DFT results

According to PET-OMat-S (machine-learned potential), Mn3Fe intermetallic (I4/mmm, tetragonal) has a cell volume (16 atoms) of 180.3 Å³ and a volume per atom of 11.27 Å³.
According to r²SCAN, Gd2Au2Cd (P4/mbm) has a cell volume of 239.7 Å³, a number of formula units Z of 2 and a volume per atom of 23.97 Å³.
According to WC, yttrium bismuth carbide (Y2BiC2) (I4/mmm, tetragonal) has a volume of the unit cell (Z = 2) of 200.2 Å³.
According to GGA-PBEsol, rubidium silver oxide (RbAgO2) (C2/c, monoclinic) has a cell volume V (16 atoms) of 345.7 Å³.
At the LAK level, tetragonal FeTe (P4/nmm) shows a unit cell volume of 114.9 Å³, a number of atoms in the cell of 4 and a volume per atom of 28.73 Å³.
According to r²SCAN, Sb4Si3S12 (R3, rhombohedral) has a unit-cell volume (hexagonal axes) of 2094 Å³, a number of formula units Z of 3 and a volume per atom of 36.74 Å³.
At the r²SCAN level, LaNi4Si (Cmmm) shows a unit cell volume (12 atoms) of 169.6 Å³.
According to r2SCAN+D3(BJ), SiS2 (P21/c, monoclinic) has a volume of the conventional unit cell of 273.8 Å³, a number of formula units Z of 4 and a volume per atom of 22.81 Å³.
According to r²SCAN, NiPt12Cu6 intermetallic (R-3, rhombohedral) has a unit-cell volume (hexagonal axes, 57 atoms) of 798.0 Å³ and a volume per atom of 14.00 Å³.
At the HSE06+D3 level, As2O3 (R3m) shows a conventional cell volume (hexagonal axes) of 277.0 Å³, a number of formula units Z of 3 and a volume per atom of 18.47 Å³.
According to r²SCAN, ordered Zr0.5Ti0.5B2 (Immm, orthorhombic) has a unit-cell volume of 113.6 Å³ and a number of atoms in the cell of 12.
According to MACE-MPA-0 (machine-learned potential), lithium scandium ruthenium oxide (Li2ScRuO6) (Fm-3m, cubic) has a volume of the unit cell (Z = 4) of 488.3 Å³.
At the r²SCAN level, lanthanum ruthenium silver nitride (La8RuAg2N) (P-1, triclinic) shows a conventional cell volume of 360.6 Å³, a number of formula units Z of 1 and a volume per atom of 30.05 Å³.
At the r2SCAN+U level, spinel Cu2GeO4 (I41/amd, tetragonal) shows a unit cell volume (Z = 4) of 297.9 Å³.
At the r²SCAN level, RbScGaF7 (Immm) shows a unit cell volume (40 atoms) of 538.3 Å³ and a volume per atom of 13.46 Å³.
According to PET-MAD-S 1.6 (machine-learned potential), Al3AsSb2 (I-4m2, tetragonal) has a unit cell volume of 326.9 Å³ and a number of atoms in the cell of 12.
According to GGA-PBEsol, gadolinium cobalt germanide (GdCoGe3) (I4mm, tetragonal) has a unit cell volume (10 atoms) of 172.6 Å³.
According to r²SCAN, manganese iron cobalt boride (MnFe2CoB4) (Imm2, orthorhombic) has a unit-cell volume (16 atoms) of 128.5 Å³.
According to GGA-PBEsol, WC-type RuB has a unit cell volume of 19.85 Å³ and a number of atoms in the cell of 2.
According to HISS, HfZr2Ag (P4/mmm) has a volume of the conventional unit cell (4 atoms) of 86.96 Å³.
At the GGA-PBE level, Ca2Sc3Ge2Si2 (P21/c) shows a conventional cell volume of 389.0 Å³ and a number of atoms in the cell of 18.
At the r²SCAN level, Ni3Ag2In intermetallic (C2, monoclinic) shows a unit-cell volume (Z = 2) of 171.1 Å³ and a volume per atom of 14.26 Å³.
At the SevenNet-l3i5 (machine-learned potential) level, Au4Ag3 intermetallic (I4/mmm, tetragonal) shows a unit cell volume of 253.6 Å³ and a number of atoms in the cell of 14.
At the PBEsol+U level, LiScO2 (R-3m) shows a unit cell volume (hexagonal axes) of 147.9 Å³, a number of atoms in the cell of 12 and a volume per atom of 12.32 Å³.
According to HSE, titanium carbide (TiC) (P-6m2, hexagonal) has a unit cell volume of 21.19 Å³ and a number of formula units Z of 1.
According to r²SCAN, strontium calcium gold oxide (Sr8CaAu6O12) (P-421c, tetragonal) has a volume of the conventional unit cell (Z = 2) of 1012 Å³.
At the DFT-LDA level, CsI2Cl (R-3m) shows a volume of the unit cell (hexagonal axes, Z = 3) of 460.2 Å³ and a volume per atom of 38.35 Å³.
According to GGA-PBEsol, IrCoAl2 (P4/mmm) has a conventional cell volume (4 atoms) of 49.45 Å³.
According to r²SCAN, sodium titanium arsenide (NaTiAs) (P4/nmm, tetragonal) has a unit cell volume (6 atoms) of 125.9 Å³.
At the r²SCAN level, MgZnHg4S5Se (Cm, monoclinic) shows a conventional cell volume of 594.5 Å³ and a number of atoms in the cell of 24.
According to r2SCAN+rVV10, rubidium beryllium fluoride (RbBe2F5) (P321, trigonal) has a unit-cell volume (8 atoms) of 110.1 Å³.
At the GGA-PBEsol level, LiZrNiIn intermetallic (P-43m, cubic) shows a unit cell volume (16 atoms) of 260.5 Å³ and a volume per atom of 16.28 Å³.